Computed values

Within r2SCAN meta-GGA, LaAg [Cmcm] is found to have a density of states at the Fermi level of 0.90 per eV per atom.
Fe2CoPt3 [Cmmm] was studied in r2SCAN meta-GGA, where its density of states at the Fermi level equals 0.65 per eV per atom.
LaY3Mg4 [P4/mmm] was studied in r2SCAN meta-GGA, where its density of states at the Fermi level equals 0.96 per eV per atom.
Within r2SCAN meta-GGA, Rb3Ag2F6 [I4/mmm] is found to have a density of states at the Fermi level of 0.15 per eV per atom.
Within r2SCAN meta-GGA, Gd2Tl [P63/mmc] is found to have a density of states at the Fermi level of 0.80 per eV per atom.
HfTiIrCu [F-43m] was studied in r2SCAN meta-GGA, where its density of states at the Fermi level equals 0.85 per eV per atom.
Ba8PdO2 [C2/m] was studied in r²SCAN+rVV10, where its density of states at the Fermi level equals 0.61 per eV per atom.
La4GaPS2 [P2/m] was studied in r²SCAN+rVV10, where its density of states at the Fermi level equals 0.30 per eV per atom.
Ba2IrAgZn6 [Fm-3m] was studied in r2SCAN meta-GGA, where its density of states at the Fermi level equals 0.34 per eV per atom.
Within r2SCAN meta-GGA, ScMnB4 [Pbam] is found to have a density of states at the Fermi level of 0.25 per eV per atom.
Within r2SCAN meta-GGA, Mg3Ag5 [P4/mmm] is found to have a density of states at the Fermi level of 0.28 per eV per atom.
Within r2SCAN meta-GGA, CaPdPt2B [P4/mmm] is found to have a density of states at the Fermi level of 0.45 per eV per atom.